TaWN in P4/nmm; SevenNet-0 (machine-learned potential); arithmetic mean of the Voigt and Reuss shear moduli: 104.7 GPa; VRH Young's modulus: 281.9 GPa; elastic stiffness constant C11: 439.7 GPa; elastic stiffness constant C12: 265.1 GPa; elastic stiffness constant C13: 242.6 GPa; elastic stiffness constant C33: 377.8 GPa